At the r2SCAN+U+rVV10 level, Cs₃Cu₂CdCl₉ (C2/m, No. 12) shows a formation energy from the elements of -1.51 eV atom⁻¹.

At the r2SCAN+rVV10 level, Sr₃Au₄Sb₂ (C2/m, No. 12) shows a formation energy from the elements of -0.89 eV atom⁻¹.

At the r²SCAN level, Ca₂Rh₅SnSi₂ (P4/mbm, No. 127) shows a formation energy from the elements of -0.86 eV atom⁻¹.

According to LDA, Pb2GeO4 (I4/mmm) has a formation energy from the elements of -1.55 eV atom⁻¹.

According to GGA-PBEsol, Ga2Al2AsBi3 (P3m1) has a formation energy from the elements of 0.05 eV atom⁻¹.

According to HSE06, Mg₃NF₃ (Pm-3m, No. 221) has a formation energy from the elements of -2.66 eV atom⁻¹.

At the SOGGA level, AgZn₅ (P4/mmm, No. 123) shows a formation energy from the elements of 0.00 eV atom⁻¹.

According to r²SCAN, CdAlSbS (Pca2₁, No. 29) has a formation energy from the elements of -0.57 eV atom⁻¹.

At the r²SCAN level, TiNi₅Pt₅ZnAl₈ (I-4m2, No. 119) shows a formation energy from the elements of -0.81 eV atom⁻¹.

According to r2SCAN+rVV10, KCaAs (P4/nmm, No. 129) has a formation energy from the elements of -1.04 eV atom⁻¹.

At the HSE06 level, Ti₆ZnTe₂ (P-62m, No. 189) shows a formation energy from the elements of -0.43 eV atom⁻¹.

At the r²SCAN level, Zr₆Fe₂N (P2₁/c, No. 14) shows a formation energy from the elements of -0.43 eV atom⁻¹.

At the r2SCAN+rVV10 level, Ti₄Te₅ (P2₁/m, No. 11) shows a formation energy from the elements of -0.85 eV atom⁻¹.

According to GGA-PBEsol, PbZrO₃ (Cm, No. 8) has a formation energy from the elements of -2.53 eV atom⁻¹.

According to r²SCAN, SrMgGa (P4/nmm, No. 129) has a formation energy from the elements of -0.38 eV atom⁻¹.

At the r²SCAN level, high-temperature Ru₂Ge₃ shows a formation energy from the elements of -0.32 eV atom⁻¹.

According to r²SCAN, MgZnS2 (R3m) has a formation energy from the elements of -1.29 eV atom⁻¹.

At the r²SCAN level, Bi2(SeO3)3 (P21/c) shows a formation energy from the elements of -1.05 eV atom⁻¹. Measurements on Bi2(SeO3)3 (phase not stated) find a formation enthalpy of -1404.6 kJ/mol (polycrystal, 298.15 K, solution calorimetry).

According to r²SCAN, BaCuP (P63/mmc) has a formation energy from the elements of -0.89 eV atom⁻¹.

At the vdW-DF-cx level, SrZnSi (P63/mmc) shows a formation energy from the elements of -0.47 eV atom⁻¹.

At the LDA level, HfIr2Cu (P4/mmm) shows a formation energy from the elements of -0.59 eV atom⁻¹.

At the r2SCAN+rVV10 level, Sb2TeSe2 (C2/m) shows a formation energy from the elements of -0.23 eV atom⁻¹.

At the r²SCAN level, Sc₂Zr₄In₃C₃ (C2/c, No. 15) shows a formation energy from the elements of -0.78 eV atom⁻¹.

At the r²SCAN level, Nb₃Pd₂ (I4/mmm, No. 139) shows a formation energy from the elements of -0.26 eV atom⁻¹.